Computed values

Q: What does r2SCAN+rVV10 give for C$_{20}$H$_{22}$N$_{2}$O$_{10}$S$_{2}$Zn (C2/m)?
A: The D$_{calc}$ is 1.76 g cm⁻³.

Task: estimate the DFT (r2SCAN) result for the 119Sn Mössbauer spectrum of Dy$_{3}$CuSnS$_{7}$ (P6$_{3}$).
Answer: isomeric shift of Sn referred to CaSnO$_{3}$ or SnO$_{2}$ 1.37 mm/s, Sn Mössbauer ΔE$_{Q}$ 0.27 mm/s, main component V$_{zz}$ of the EFG tensor at Sn -3.28 ×10²¹ V/m² and EFG asymmetry parameter η at the Sn site 0.00

Task: estimate the r2SCAN+rVV10 with HSE06 band edges result for a film of Cd(0001) on La$_{2}$SiO$_{5}$($\bar{1}$01) (X1 oxyorthosilicate structure).
Answer: n-SBH 2.58 eV

Q: What does r2SCAN with HSE06 band edges give for O substituting for N (ON) in MgCN$_{2}$ (R$\bar{3}$m) (at the defect's most favorable μ limit)?
A: The formation energy in the +1 charge state with the Fermi level at the valence band maximum is 0.58 eV, the formation energy in the 0 charge state with the Fermi level at the valence band maximum is 3.61 eV, the formation energy in the -1 charge state with the Fermi level at the valence band maximum is 6.79 eV, the formation energy in the -2 charge state with the Fermi level at the valence band maximum is 11.30 eV and the formation energy in the -3 charge state with the Fermi level at the valence band maximum is 16.43 eV.